## IrLaSi₃ in I4mm, no. 107, neutral iridium vacancy (V(Ir)), vs. pure elements, 45 atoms/cell
DFT-r2SCAN results
formation energy: 4.0 eV

## alpha-HfNBr, neutral hafnium vacancy (V(Hf)), vs. pure elements, 24 atoms/cell
TPSS results
remark: doubtful: it includes the strain energy of another functional's geometry
formation energy: 12.2 eV

## GaScN2 in P-4m2, neutral H interstitial, 32-atom cell, from the pure elements
DFT-r2SCAN results
formation energy: 1.7 eV

## ordered Ga₀.₇₅Al₀.₂₅P₀.₈₇₅As₀.₁₂₅ in P3m1, no. 156, neutral phosphorus-on-gallium antisite defect (P(Ga)) (site 2 of 6), vs. pure elements, 48 atoms/cell
DFT-PBEsol results
formation energy: 2.5 eV

## PtTiSSe₃ in P3m1, no. 156, neutral hydrogen interstitial defect (Hᵢ), vs. pure elements, 24 atoms/cell
PBE+D3(BJ) results
formation energy: 0.5 eV

## ZnMg₅S₆ in Cmmm, no. 65, neutral magnesium vacancy (V(Mg)) (site 3 of 3), vs. pure elements, 24 atoms/cell
DFT (LDA) results
remark: doubtful: it includes the strain energy of another functional's geometry
formation energy: 5.3 eV

## half-Heusler YNiBi in F-43m, neutral B interstitial, 24-atom cell, from the pure elements
DFT-PBEsol results
formation energy: 3.5 eV

## BiLi₅ in R32, no. 155, neutral bismuth vacancy (V(Bi)), Bi-rich limit, 24-atom supercell
SCAN results
formation energy: 2.7 eV

## Al2SbP in P-4m2, neutral Sb vacancy, 32-atom cell, from the pure elements
revTPSS results
remark: doubtful: it includes the strain energy of another functional's geometry
formation energy: 2.5 eV

## SnHf₃S₈ in P-3m1, no. 164, neutral hafnium vacancy (V(Hf)) (site 2 of 2), vs. pure elements, 36 atoms/cell
PBE+D3(BJ) results
formation energy: 9.4 eV

## SnSi4C5 in P3m1, neutral Si vacancy (site 1 of 4), 30-atom cell, from the pure elements
MACE-MPA-0+D3(BJ) (machine-learned potential) results
formation energy: 5.8 eV

## tetragonal WSi₂, neutral hydrogen interstitial defect (Hᵢ), biaxially strained by -2.4% in the (001) plane, supercell of 27 atoms, tungsten-rich
revPBE results
remark: doubtful: it includes the strain energy of another functional's geometry
formation energy: 1.9 eV